First-principles data

Task: estimate the r²SCAN result for the barium palladium germanide Ba$_{2}$PdGe$_{2}$ (C2/m).
Answer: energy above hull 81 meV/atom, cohesive energy 3.89 eV/atom, states at Fermi level 0.42 per eV per atom, unenhanced Sommerfeld coefficient 4.95 mJ/(mol K²) and density 6.01 g/cm³

Q: What does r²SCAN+U give for CuCm$_{2}$O$_{4}$ (I4/mmm)?
A: The energy above hull is 0.0 meV/atom, the states at Fermi level is 0.14 per eV per atom, the unenhanced Sommerfeld coefficient is 0.41 ×10⁻⁴ k_B/K per atom, the density is 11.04 g/cm³, the net moment is 0.00 μB per formula unit and the formation energy with spin-orbit coupling is -2.783 eV/atom.

Task: estimate the r²SCAN result for intermetallic Rh$_{3}$Pt (Pm$\bar{3}$m).
Answer: energy above hull 3 meV/atom, cohesive energy 5.52 eV/atom, states at Fermi level 1.47 per eV per atom, unenhanced Sommerfeld coefficient 13.88 mJ/(mol K²), density 14.83 g/cm³ and formation energy with spin-orbit coupling -0.026 eV/atom

Q: What does r²SCAN give for intermetallic Ca$_{3}$Zn$_{8}$In (R3m)?
A: The energy above hull is 91 meV/atom, the cohesive energy is 1.94 eV/atom, the states at Fermi level is 0.38 per eV per atom, the unenhanced Sommerfeld coefficient is 10.7 mJ/(mol K²) and the density is 5.52 g/cm³.

Q: What does PBEsol+DMFT give for intermetallic Co$_{3}$Ni$_{2}$AgIn$_{2}$ (R3m)?
A: The electronic heat capacity coefficient γ is 127.52 mJ/(mol K²).

Task: estimate the r²SCAN result for Ca2Ni2GeSi (P4mm).
Answer: energy above hull 68 meV/atom, cohesive energy 4.24 eV/atom, states at Fermi level 0.67 per eV per atom, unenhanced Sommerfeld coefficient 9.42 mJ/(mol K²) and density 4.41 g/cm³

Task: estimate the PBEsol+DMFT result for Pd2TeSe6 (P-31m).
Answer: electronic heat capacity coefficient γ 11.700 mJ/(mol K²)

Task: estimate the r²SCAN+rVV10 result for hafnium aluminum oxide glass (Hf$_{0.76}$Al$_{0.24}$O$_{1.88}$) (remark: a learned potential made the glass).
Answer: vibrational entropy at 300 K 2.27 k_B per atom and zero-point energy 72.4 meV/atom